First-principles data

PBEsol gives PbAgLa (P6_3mc) a computed E_gap of 0.00 eV.
HSE06 with spin–orbit coupling gives negative charge carriers (e⁻) in ZnC4N2H4I2 (P2_1/m) a maximum S²σ/τ at room temperature of 8.8 ×10¹⁰ W/(m K² s), a maximum S²σ/τ at 600 K of 12 ×10¹⁰ W/(m K² s) and a maximum S²σ/τ at 900 K of 12 ×10¹⁰ W/(m K² s).
r²SCAN+rVV10 gives GeAs2Te4 (Pnma) a Pugh's ductility index (B/G) of 2.54, a longitudinal speed of sound of 2.61 km/s, a speed of sound (transverse waves) of 1.32 km/s, a Debye velocity of 1.48 km/s, a Debye temperature of 143 K and a theoretical minimum κL of 0.31 W/(m K).
Boltzmann equation in r²SCAN+rVV10 predicts that Mg2SnGeP4 (I-4) has a proportion of κL due to wave-like phonon tunnelling at room temperature (Boltzmann equation, r2SCAN) of 0.60 %, a ratio of the largest to the smallest principal lattice thermal conductivity at room temperature in r2SCAN with van der Waals interactions of 1.09, a lowest directional κL at room temperature (r2SCAN+vdW) of 16.93 W/(m K), a r2SCAN+vdW average phonon linewidth-to-frequency ratio at room temperature of 0.8 % and a Tr(κL)/3 at room temperature from DFT (r2SCAN) and the Boltzmann transport equation of 17.42 W/(m K).
PBE0 predicts that Al6Sr2O11 (Pnnm) has a computed E_gap of 6.70 eV.
r²SCAN with spin–orbit coupling predicts that C15H9BrN2O (P-1) has a valence-band spin splitting of 0.00 meV, a VB spin-splitting coefficient α of 0.00 eV Å, an energy separation of the spin-split conduction bands of 0.00 meV and a conduction-band spin-splitting coefficient α of 0.00 eV Å.
r²SCAN gives Rh6HfSiP3 (P-6) a Drude plasma frequency of 2.13 eV, a root-mean-square Fermi velocity of 3.05 ×10⁵ m/s, a ρ0λ product of 34.1 ×10⁻¹⁶ Ω m², a minimum unscreened plasma frequency of 1.58 eV, a maximum Drude plasma frequency of 2.93 eV and an electrical resistivity times electron mean free path (ρ·λ) for transport along the best axis of 18.9 ×10⁻¹⁶ Ω m².
r²SCAN predicts that SnSrS3 (Cmcm) (at 300 K) has an a-axis κph within one 100 nm crystallite of 3.7 W/(m K), a κL ∥ b (within one 100 nm grain) of 1.5 W/(m K) and a lattice contribution to the thermal conductivity along c within one grain of size 100 nm of 2.6 W/(m K).
r²SCAN predicts that Ir3RuTh2Si4 (P-4m2) has an EFG Vzz (Th) of 11.3 ×10²¹ V/m², a Th quadrupolar asymmetry parameter ηQ of 0.16, an absolute value of the nuclear quadrupole coupling constant of thorium of 851 MHz, a highest Th NQR frequency of 254 MHz and a Ru quadrupolar asymmetry parameter ηQ of 0.00.
r²SCAN+rVV10 gives the bcc W(110)/AlN(11-20) interface a shortest interatomic distance across the interface of 2.12 Å and an interface dipole of 1.21 eV.
r²SCAN predicts that Au2Mg5 (C2/c) has a L* of 91, a CIELAB a* of 2, a CIE b* of 1 and a chroma in the CIE L*a*b* colour space of 2.
HSE06 with spin–orbit coupling predicts that holes in BaGeN2 (Cmce) has a Seebeck coefficient S at T = 600 K and doping concentration 1e+18 cm⁻³ of 690 μV/K, a Seebeck coefficient S at T = 600 K and doping concentration 1e+19 cm⁻³ of 492 μV/K, a Seebeck coefficient S at T = 600 K and doping concentration 1e+20 cm⁻³ of 300 μV/K and a Seebeck coefficient S at T = 600 K and doping concentration 1e+21 cm⁻³ of 148 μV/K.